We ran HSE06+D3 on trigonal WMo2Se4Te2 in P3m1 (uniaxial ε_[11-20] = +3.6%, ε_⊥ = 0) and found that its mean NN distance is 2.570 Å, its shortest center-to-vertex distance in the Te coordination polyhedron is 2.666 Å and its longest center-to-vertex distance in the Te coordination polyhedron is 2.687 Å.
We ran DFT (r2SCAN) on orthorhombic RuWO5 in Amm2 (ε_biax = +1.5% in the (100) plane, all other strains zero) and found that its mean NN distance is 1.895 Å, its shortest center-to-vertex distance in the Ru coordination polyhedron is 1.869 Å and its longest center-to-vertex distance in the Ru coordination polyhedron is 2.119 Å.
We ran hybrid DFT (HSE06) on BaCa2Br6 in P-31m (+2.4% uniaxial strain along [0001], other dimensions held) and found that its mean NN distance is 2.958 Å, its shortest center-to-vertex distance in the Br coordination polyhedron is 2.917 Å and its longest center-to-vertex distance in the Br coordination polyhedron is 3.282 Å.
When Ruddlesden-Popper Ba4Zr3S10 in I4/mmm (uniaxial ε_[110] = +3%, ε_⊥ = 0) is calculated with hybrid DFT (HSE06), the mean NN distance is 2.703 Å, the shortest center-to-vertex distance in the S coordination polyhedron is 2.477 Å and the longest center-to-vertex distance in the S coordination polyhedron is 2.590 Å.
We ran DFT-PBEsol on the (10-10) hexagonal Ti5Ta surface in P-62m (8.7 Å thick layer) and found that its mean NN distance is 2.719 Å, its distance between the top and bottom atomic planes of the slab is 7.067 Å and its shortest interatomic distance is 2.710 Å.
When orthorhombic SiS2 in Ibam (-2.25% uniaxial strain along [010], other dimensions held) is calculated with r2SCAN+D3(BJ), the mean NN distance is 2.128 Å, the shortest center-to-vertex distance in the S coordination polyhedron is 2.128 Å and the longest center-to-vertex distance in the S coordination polyhedron is 2.128 Å.
We ran DFT (r2SCAN) on the (11-20) trigonal AlGeO3 surface in P-31m (9.7 Å thick layer) and found that its mean NN distance is 1.761 Å, its distance between the top and bottom atomic planes of the slab is 9.118 Å and its shortest interatomic distance is 1.696 Å.
When PbCrF6 in I4/mmm (on the lattice of PbMoF6) is calculated with DFT (r2SCAN), the mean NN distance is 1.913 Å and the ⟨d⟩ from the Cr site to its 6 NNs is 1.838 Å.
When gamma-TiCu (under +1.5% shear between [100] and [001]) is calculated with DFT (r2SCAN), the mean NN distance is 2.566 Å, the shortest center-to-vertex distance in the Cu coordination polyhedron is 2.523 Å and the longest center-to-vertex distance in the Cu coordination polyhedron is 2.716 Å.
When the (10-10) hexagonal Sc2Co3Al surface in P63/mmc (4.3 Å thick layer) is calculated with DFT-PBEsol, the mean NN distance is 2.376 Å, the distance between the top and bottom atomic planes of the slab is 3.163 Å and the shortest interatomic distance is 2.202 Å.
We ran DFT-PBEsol on RbVBr6 in C2/m (on the lattice of RbVCl6) and found that its mean NN distance is 2.524 Å and its average Br-site bond length (first coordination sphere) is 2.403 Å.
When tetragonal dimanganese arsenide (Mn2As) in P4/nmm (uniaxial ε_[100] = +3%, ε_⊥ = 0) is calculated with DFT (r2SCAN), the mean NN distance is 2.587 Å, the shortest center-to-vertex distance in the Mn coordination polyhedron is 2.577 Å and the longest center-to-vertex distance in the Mn coordination polyhedron is 3.502 Å.
We ran r2SCAN+rVV10 on tetragonal tungsten oxytetrachloride (WOCl4) in I4 (ε_biax = +1% in the (001) plane, all other strains zero) and found that its mean NN distance is 2.106 Å, its shortest center-to-vertex distance in the Cl coordination polyhedron is 2.293 Å and its longest center-to-vertex distance in the Cl coordination polyhedron is 2.293 Å.
When a (010)-oriented slab of In5P4Sb (slab thickness ca. 11 Å, Miller indices {110} in the underlying cubic lattice, N substitution at the outermost P positions) is calculated with DFT-PBEsol, the mean NN distance is 2.351 Å, the separation of the outermost nuclei along the surface normal is 7.579 Å and the distance from a substituted site to the nearest host atom in the film is 2.124 Å.
We ran DFT (r2SCAN) on the (001) surface of Pd3AsSe in C2/m (12.8 Å film) and found that its mean NN distance is 2.456 Å, its distance between the top and bottom atomic planes of the slab is 10.33 Å and its shortest interatomic distance is 2.405 Å.
We ran DFT (r2SCAN) on orthorhombic BaAgO2 in Cmcm (in the unit cell of BaRhO2) and found that its mean NN distance is 2.306 Å and its ⟨d⟩ from the Ag site to its 4 NNs is 2.170 Å.